Computed values

cassiterite (SnO$_{2}$), defect pair of a Sb substitutional on Sn and a Ta substitutional on Sn / DFT-HSE06 (remark: at or just beyond a band edge in HSE06) / (2+/0) level relative to the valence band maximum 2.99 eV / (2+/0) level's depth below the conduction band minimum -0.15 eV
Ba$_{3}$SrO$_{4}$ (space group Cmmm), La substitutional on Sr / r2SCAN with HSE06 band edges (remark: further charges may be stable) / (+/0) level relative to the valence band maximum 3.40 eV / donor ionization energy (+/0) 0.00 eV
β-B$_{2}$O$_{3}$ (space group Cmc2$_{1}$), N substitutional on O, Wyckoff position 8b at (0.21, 0.13, 0.35) / DFT-HSE06 (remark: further charges may be stable) / acceptor ionization energy (0/−) 3.11 eV / (0/−) level's depth below the conduction band minimum 7.53 eV
cubic ZnS, defect pair of a Cl substitutional on S and a vacant Zn site / DFT-HSE06 (remark: the host may rearrange around Cl_S–v_Zn(+1)) / (+/−) level relative to the valence band maximum 0.60 eV / (+/−) level's depth below the conduction band minimum 2.77 eV
BiTa$_{7}$O$_{19}$ (space group P$\bar{6}$c2), Ta self-interstitial / r2SCAN with HSE06 band edges (remark: further charges may be stable) / (5+/4+) level relative to the valence band maximum 3.50 eV / (5+/4+) level's depth below the conduction band minimum 0.91 eV / (4+/3+) level relative to the valence band maximum 3.65 eV / (4+/3+) level's depth below the conduction band minimum 0.77 eV / (3+/+) level relative to the valence band maximum 3.78 eV / (3+/+) level's depth below the conduction band minimum 0.64 eV
CdSiP2 (space group I-42d), Li on Cd's site / r2SCAN with HSE06 band edges / acceptor ionization energy (0/−) 0.04 eV / (0/−) level's depth below the conduction band minimum 1.98 eV
MgTa$_{2}$O$_{6}$ (space group Pbcn), N substitutional on O, 8d: 0.24, 0.37, 0.42 / DFT-HSE06 / (3+/2+) level relative to the valence band maximum 1.01 eV / (3+/2+) level's depth below the conduction band minimum 4.75 eV / acceptor ionization energy (0/−) 2.23 eV / (0/−) level's depth below the conduction band minimum 3.53 eV
Sc$_{3}$InS$_{6}$ (space group R3), interstitial H / DFT-HSE06 / (+/−) level relative to the valence band maximum 2.27 eV / (+/−) level's depth below the conduction band minimum 0.14 eV
ScAlN$_{2}$ (space group Pmc2$_{1}$), N self-interstitial / DFT-HSE06 / (2+/+) level relative to the valence band maximum 0.55 eV / (2+/+) level's depth below the conduction band minimum 3.67 eV / (+/0) level relative to the valence band maximum 1.09 eV / donor ionization energy (+/0) 3.14 eV / acceptor ionization energy (0/−) 1.78 eV / (0/−) level's depth below the conduction band minimum 2.44 eV
double perovskite Ba$_{2}$YSbO$_{6}$ (space group Fm$\bar{3}$m), Mn substitutional on Sb / DFT-HSE06 / (−/2−) level relative to the valence band maximum 3.29 eV / (−/2−) level's depth below the conduction band minimum 2.44 eV / (2−/3−) level relative to the valence band maximum 4.17 eV / (2−/3−) level's depth below the conduction band minimum 1.55 eV / (3−/4−) level relative to the valence band maximum 5.64 eV / (3−/4−) level's depth below the conduction band minimum 0.09 eV
Ba$_{2}$BiInS$_{5}$ (space group Cmc2$_{1}$), N substitutional on S, Wyckoff site 4a, x = 0, y = 0.04, z = 0.63 / r2SCAN+rVV10 with HSE06 band edges (remark: further charges may be stable) / acceptor ionization energy (0/−) 0.58 eV / (0/−) level's depth below the conduction band minimum 1.70 eV
Ga$_{3}$AlP$_{4}$ (space group P$\bar{4}$3m), interstitial H / DFT-HSE06 / (+/−) level relative to the valence band maximum 1.35 eV / (+/−) level's depth below the conduction band minimum 0.94 eV